First-principles data

r²SCAN run on AgAu4Bi in P6/mmm finished: absorptive part of the interband relative permittivity at 3 eV = 11, absorptive part of the interband relative permittivity at 5 eV = 5.0
r²SCAN run on LaSc2MgCu4 in R-3m finished: absorptive part of the interband relative permittivity at 0.5 eV = 80, absorptive part of the interband relative permittivity at 0.75 eV = 56, absorptive part of the interband relative permittivity at 1 eV = 49, absorptive part of the interband relative permittivity at 1.25 eV = 35, absorptive part of the interband relative permittivity at 1.5 eV = 24, absorptive part of the interband relative permittivity at 2 eV = 11
r²SCAN run on Ti3Pt4Zn2 in C2/m finished: absorptive part of the interband relative permittivity at 0.5 eV = 62, absorptive part of the interband relative permittivity at 0.75 eV = 46, absorptive part of the interband relative permittivity at 1 eV = 39, absorptive part of the interband relative permittivity at 1.25 eV = 33, absorptive part of the interband relative permittivity at 1.5 eV = 27, absorptive part of the interband relative permittivity at 2 eV = 19
r²SCAN run on HfTa5C6 in C2/m finished: absorptive part of the interband relative permittivity at 3 eV = 5.4, absorptive part of the interband relative permittivity at 5 eV = 17
r²SCAN run on BaRh3Si6 in Cmcm finished: absorptive part of the interband relative permittivity at 0.5 eV = 29, absorptive part of the interband relative permittivity at 0.75 eV = 22, absorptive part of the interband relative permittivity at 1 eV = 20, absorptive part of the interband relative permittivity at 1.25 eV = 18, absorptive part of the interband relative permittivity at 1.5 eV = 16, absorptive part of the interband relative permittivity at 2 eV = 19
r²SCAN run on BaMg6Au4 in P-6m2 finished: absorptive part of the interband relative permittivity at 0.5 eV = 117, absorptive part of the interband relative permittivity at 0.75 eV = 71, absorptive part of the interband relative permittivity at 1 eV = 47, absorptive part of the interband relative permittivity at 1.25 eV = 28, absorptive part of the interband relative permittivity at 1.5 eV = 20, absorptive part of the interband relative permittivity at 2 eV = 17
r²SCAN run on Ru5Al6Ge in Immm finished: absorptive part of the interband relative permittivity at 0.5 eV = 23, absorptive part of the interband relative permittivity at 0.75 eV = 26, absorptive part of the interband relative permittivity at 1 eV = 25, absorptive part of the interband relative permittivity at 1.25 eV = 27, absorptive part of the interband relative permittivity at 1.5 eV = 26, absorptive part of the interband relative permittivity at 2 eV = 22
r²SCAN run on LaAg3In2 in Cmmm finished: absorptive part of the interband relative permittivity at 3 eV = 9.2, absorptive part of the interband relative permittivity at 5 eV = 5.4
r²SCAN+rVV10 run on La2PtTe in R3m finished: absorptive part of the interband relative permittivity at 0.5 eV = 52, absorptive part of the interband relative permittivity at 0.75 eV = 35, absorptive part of the interband relative permittivity at 1 eV = 15, absorptive part of the interband relative permittivity at 1.25 eV = 16, absorptive part of the interband relative permittivity at 1.5 eV = 10, absorptive part of the interband relative permittivity at 2 eV = 3.4
r²SCAN run on YNi4P2 in R-3m finished: absorptive part of the interband relative permittivity at 0.5 eV = 62, absorptive part of the interband relative permittivity at 0.75 eV = 41, absorptive part of the interband relative permittivity at 1 eV = 29, absorptive part of the interband relative permittivity at 1.25 eV = 16, absorptive part of the interband relative permittivity at 1.5 eV = 14, absorptive part of the interband relative permittivity at 2 eV = 12
r²SCAN run on Mg3VIr4 in P4/mmm finished: absorptive part of the interband relative permittivity at 0.5 eV = 27, absorptive part of the interband relative permittivity at 0.75 eV = 17, absorptive part of the interband relative permittivity at 1 eV = 27, absorptive part of the interband relative permittivity at 1.25 eV = 33, absorptive part of the interband relative permittivity at 1.5 eV = 30, absorptive part of the interband relative permittivity at 2 eV = 29
r²SCAN run on GdAuAl4Ge2 in R-3m finished: absorptive part of the interband relative permittivity at 3 eV = 18, absorptive part of the interband relative permittivity at 5 eV = 11
r²SCAN run on SnGe in P63mc finished: absorptive part of the interband relative permittivity at 3 eV = 33, absorptive part of the interband relative permittivity at 5 eV = 11
r²SCAN run on MnCo2GaC in P4/mmm finished: absorptive part of the interband relative permittivity at 3 eV = 14, absorptive part of the interband relative permittivity at 5 eV = 12
r²SCAN run on MoNiPt2 in I4/mmm finished: absorptive part of the interband relative permittivity at 0.5 eV = 56, absorptive part of the interband relative permittivity at 0.75 eV = 49, absorptive part of the interband relative permittivity at 1 eV = 42, absorptive part of the interband relative permittivity at 1.25 eV = 38, absorptive part of the interband relative permittivity at 1.5 eV = 36, absorptive part of the interband relative permittivity at 2 eV = 36
r²SCAN run on Ca2Cu3Ga4Al in P-4m2 finished: absorptive part of the interband relative permittivity at 3 eV = 8.9, absorptive part of the interband relative permittivity at 5 eV = 5.8
r²SCAN run on BaPt2Ge in Pmmn finished: absorptive part of the interband relative permittivity at 0.5 eV = 17, absorptive part of the interband relative permittivity at 0.75 eV = 17, absorptive part of the interband relative permittivity at 1 eV = 27, absorptive part of the interband relative permittivity at 1.25 eV = 21, absorptive part of the interband relative permittivity at 1.5 eV = 19, absorptive part of the interband relative permittivity at 2 eV = 14
r²SCAN run on Heusler Ru2MnSi finished: absorptive part of the interband relative permittivity at 3 eV = 22, absorptive part of the interband relative permittivity at 5 eV = 9.8
r²SCAN run on La2MgCu4Ga3 in P-4m2 finished: absorptive part of the interband relative permittivity at 3 eV = 8.0, absorptive part of the interband relative permittivity at 5 eV = 7.7
r²SCAN run on Zr3Ni2PtZn3 in P-62m finished: absorptive part of the interband relative permittivity at 3 eV = 15, absorptive part of the interband relative permittivity at 5 eV = 7.3
r²SCAN run on Ti6WAl5 in Cmmm finished: absorptive part of the interband relative permittivity at 0.5 eV = 44, absorptive part of the interband relative permittivity at 0.75 eV = 45, absorptive part of the interband relative permittivity at 1 eV = 41, absorptive part of the interband relative permittivity at 1.25 eV = 34, absorptive part of the interband relative permittivity at 1.5 eV = 31, absorptive part of the interband relative permittivity at 2 eV = 24
r²SCAN run on shandite-type Rh3Pb2S2 finished: absorptive part of the interband relative permittivity at 0.5 eV = 21, absorptive part of the interband relative permittivity at 0.75 eV = 18, absorptive part of the interband relative permittivity at 1 eV = 37, absorptive part of the interband relative permittivity at 1.25 eV = 38, absorptive part of the interband relative permittivity at 1.5 eV = 25, absorptive part of the interband relative permittivity at 2 eV = 14
r²SCAN run on ZrIrP in P21/m finished: absorptive part of the interband relative permittivity at 3 eV = 18, absorptive part of the interband relative permittivity at 5 eV = 12
r²SCAN run on Y2AlSn in P21/m finished: absorptive part of the interband relative permittivity at 3 eV = 12, absorptive part of the interband relative permittivity at 5 eV = 11
r²SCAN run on Y3Pt3Ga8 in C2/m finished: absorptive part of the interband relative permittivity at 0.5 eV = 60, absorptive part of the interband relative permittivity at 0.75 eV = 46, absorptive part of the interband relative permittivity at 1 eV = 37, absorptive part of the interband relative permittivity at 1.25 eV = 33, absorptive part of the interband relative permittivity at 1.5 eV = 32, absorptive part of the interband relative permittivity at 2 eV = 24
r²SCAN run on Sc2Pt2In3Ga in Cm finished: absorptive part of the interband relative permittivity at 3 eV = 15, absorptive part of the interband relative permittivity at 5 eV = 9.1
r²SCAN+rVV10 run on La6SeS5 in C2/m finished: absorptive part of the interband relative permittivity at 0.5 eV = 26, absorptive part of the interband relative permittivity at 0.75 eV = 9.7, absorptive part of the interband relative permittivity at 1 eV = 4.8, absorptive part of the interband relative permittivity at 1.25 eV = 2.7, absorptive part of the interband relative permittivity at 1.5 eV = 2.1, absorptive part of the interband relative permittivity at 2 eV = 1.6
r²SCAN run on La2YMg2 in Cmmm finished: absorptive part of the interband relative permittivity at 3 eV = 8.1, absorptive part of the interband relative permittivity at 5 eV = 3.4
r²SCAN run on Hf2TiRh9 in P4/mmm finished: absorptive part of the interband relative permittivity at 0.5 eV = 40, absorptive part of the interband relative permittivity at 0.75 eV = 34, absorptive part of the interband relative permittivity at 1 eV = 55, absorptive part of the interband relative permittivity at 1.25 eV = 47, absorptive part of the interband relative permittivity at 1.5 eV = 37, absorptive part of the interband relative permittivity at 2 eV = 26
r²SCAN run on Sc2MgAg2Au2In in P-4m2 finished: absorptive part of the interband relative permittivity at 3 eV = 11, absorptive part of the interband relative permittivity at 5 eV = 8.8
r²SCAN run on Pd4AuAl in C2/m finished: absorptive part of the interband relative permittivity at 0.5 eV = 67, absorptive part of the interband relative permittivity at 0.75 eV = 40, absorptive part of the interband relative permittivity at 1 eV = 30, absorptive part of the interband relative permittivity at 1.25 eV = 26, absorptive part of the interband relative permittivity at 1.5 eV = 22, absorptive part of the interband relative permittivity at 2 eV = 15
r²SCAN run on Ca3Au4Al4 in Immm finished: absorptive part of the interband relative permittivity at 0.5 eV = 76, absorptive part of the interband relative permittivity at 0.75 eV = 51, absorptive part of the interband relative permittivity at 1 eV = 26, absorptive part of the interband relative permittivity at 1.25 eV = 23, absorptive part of the interband relative permittivity at 1.5 eV = 20, absorptive part of the interband relative permittivity at 2 eV = 12